Calculated properties

formula; space group; system; method; remark; result; expt.
Ta₅Cu; No. 65; -; MACE-MPA-0 (machine-learned potential); -; lowest Γ-point phonon frequency excluding acoustic modes (imaginary reported as negative) 68.05 cm^-1; -
3R-molybdenum(IV) selenide; -; uniaxial strain ε = +1.5% along [11-20]; GFN1-xTB (tight binding); -; lowest Γ-point phonon frequency excluding acoustic modes (imaginary reported as negative) 128.3 cm^-1; -
Ti₂N (dititanium nitride); No. 162; -; DFT (PBEsol); -; "lowest Γ-point phonon frequency excluding acoustic modes (imaginary reported as negative) 174.7 cm^-1; ρph(300 K) in the ab plane 93.72 micro-ohm cm; c-axis resistivity due to electron-phonon scattering at room temperature 82.03 micro-ohm cm; electron-phonon coupling constant λ 0.513; electron mean free path at room temperature 2.262 nm"; -
Ni₂Cu₃; No. 12; -; EAM (force field); -; lowest Γ-point phonon frequency excluding acoustic modes (imaginary reported as negative) 169.9 cm^-1; -
RbCsMgBrCl₃; No. 107; +3% biaxial (001) strain at constant perpendicular cell length; PET-OMAD-S (machine-learned potential); -; lowest Γ-point phonon frequency excluding acoustic modes (imaginary reported as negative) 43.21 cm^-1; -
NaPt₂Se₃; No. 166; -; r2SCAN+D3(BJ); -; lowest Γ-point phonon frequency excluding acoustic modes (imaginary reported as negative) 63.18 cm^-1; -
YPd; No. 63; -; HSE06 hybrid DFT; -; lowest Γ-point phonon frequency excluding acoustic modes (imaginary reported as negative) 91.11 cm^-1; -
SrInFeF₆; No. 156; -; DFT (PBEsol); -; lowest Γ-point phonon frequency excluding acoustic modes (imaginary reported as negative) -101.6 cm^-1; -
BiMoN₃; No. 63; (001) in-plane biaxial strain of -2%; DFT (PBEsol); -; lowest Γ-point phonon frequency excluding acoustic modes (imaginary reported as negative) 57.11 cm^-1; -
Ca₃Al₂O₆ (C3A); No. 139; -; HSE06 hybrid DFT; -; lowest Γ-point phonon frequency excluding acoustic modes (imaginary reported as negative) 128.0 cm^-1; -
PdPtSi2; P4mm; -; MACE-MPA-0 (machine-learned potential); -; lowest Γ-point phonon frequency excluding acoustic modes (imaginary reported as negative) 102.9 cm^-1; -
GaAlAs2; P2/m; -; DFT (PBEsol); -; "lowest Γ-point phonon frequency excluding acoustic modes (imaginary reported as negative) 49.51 cm^-1; directionally averaged lattice thermal conductivity κL at room temperature 21.79 W m-1 K-1; mean phonon thermal conductivity κph at room temperature, excluding phonon-isotope scattering 22.04 W m-1 K-1"; Al0.5Ga0.5As (alloy, F-43m): thermal conductivity = 11 W/(m K) (alloy)
TaNiCo; No. 194; using the TaIrCo cell parameters; DFT (PBEsol); -; lowest Γ-point phonon frequency excluding acoustic modes (imaginary reported as negative) -45.08 cm^-1; -
InPOTeSe₂; No. 1; -; r2SCAN+D3(BJ)-ATM; -; "lowest Γ-point phonon frequency excluding acoustic modes (imaginary reported as negative) 51.95 cm^-1; mean clamped-ion dielectric constant 6.549; n_avg (long-wavelength limit, mean over directions) 2.559"; -
RbKTl₂Au₄Te₄; No. 12; -; DFT (PBEsol); -; lowest Γ-point phonon frequency excluding acoustic modes (imaginary reported as negative) 26.68 cm^-1; -
CoB₂O₄ (cobalt metaborate); No. 15; -; HSE06 hybrid DFT; "not the ground state; doubtful: the run may have ended in a false, metastable or unconverged electronic or spin state"; lowest Γ-point phonon frequency excluding acoustic modes (imaginary reported as negative) -1076 cm^-1; -
TaWMo₃; No. 107; -; DFT (PBEsol); -; "lowest Γ-point phonon frequency excluding acoustic modes (imaginary reported as negative) 103.0 cm^-1; ρph(300 K) in the ab plane 4.362 micro-ohm cm; c-axis resistivity due to electron-phonon scattering at room temperature 5.220 micro-ohm cm; electron-phonon coupling constant λ 0.198; electron mean free path at room temperature 24.17 nm"; -
CsRbSn2O3; R-3m; -0.8% biaxial strain in the (10-10) plane; DFT-LDA; -; lowest Γ-point phonon frequency excluding acoustic modes (imaginary reported as negative) 40.47 cm^-1; -
SnHfSi₂O₈; No. 10; -; DFT (PBEsol); -; "lowest Γ-point phonon frequency excluding acoustic modes (imaginary reported as negative) 111.6 cm^-1; mean clamped-ion dielectric constant 4.258; n_avg (long-wavelength limit, mean over directions) 2.064"; -
quaternary Heusler MnCoNiSn; -; (001) in-plane biaxial strain of +0.5%; r2SCAN meta-GGA; -; lowest Γ-point phonon frequency excluding acoustic modes (imaginary reported as negative) 191.4 cm^-1; -
Co2NiAgAl4; Cmmm; -; PET-OMat-S (machine-learned potential); -; lowest Γ-point phonon frequency excluding acoustic modes (imaginary reported as negative) 98.93 cm^-1; -
MgHg₃Se₃Te; No. 156; -; DFT (PBEsol); -; lowest Γ-point phonon frequency excluding acoustic modes (imaginary reported as negative) 18.01 cm^-1; -
Sc₂Co; No. 140; -; HSE06 hybrid DFT; -; lowest Γ-point phonon frequency excluding acoustic modes (imaginary reported as negative) 122.4 cm^-1; -
ZrRuSi₂; No. 166; using the ZrCoSi₂ cell parameters; HSE06 hybrid DFT; -; lowest Γ-point phonon frequency excluding acoustic modes (imaginary reported as negative) 190.6 cm^-1; -